| compound | space group | method | result |
|---|---|---|---|
| indium monochloride | #63 | optB86b-vdW | unit cell volume (8 atoms) 230.3 Å³; volume per atom 28.79 Å³ |
| SmTbBr3 | C2/m | r2SCAN+rVV10 | unit cell volume (20 atoms) 603.0 Å³; volume per atom 30.15 Å³ |
| YAlO2S | #99 | vdW-DF3-opt2 | unit cell volume (Z = 1) 73.29 Å³; volume per atom 14.66 Å³ |
| LiCdPO4 | #82 | MACE-MPA-0 (machine-learned potential) | unit cell volume (14 atoms) 193.4 Å³; volume per atom 13.82 Å³ |
| CsNdRu4As4 | P4/mmm | r²SCAN | unit cell volume 215.6 Å³; number of atoms in the cell 10; volume per atom 21.56 Å³ |
| Zr4Pt2NiPd | #6 | PET-MAD-S 1.6 (machine-learned potential) | unit cell volume 148.5 Å³; number of atoms in the cell 8; volume per atom 18.56 Å³ |
| SrGaGe | #187 | r²SCAN | unit cell volume 74.28 Å³; number of formula units Z 1; volume per atom 24.76 Å³ |
| Pd4NiAu | #123 | r²SCAN | unit cell volume (6 atoms) 88.19 Å³; volume per atom 14.70 Å³ |
| LaPd2Ga3 | #191 | r2SCAN+rVV10 | unit cell volume 108.6 Å³; number of atoms in the cell 6; volume per atom 18.10 Å³ |
| CsIBr | #8 | CAM-B3LYP | unit cell volume (Z = 4) 692.6 Å³ |
| IrPdNi4Ge4Si2 | #107 | PBEsol | unit cell volume 327.3 Å³; number of formula units Z 2 |
| ordered Al0.25In0.75As | #215 | LDA | unit cell volume (8 atoms) 209.2 Å³ |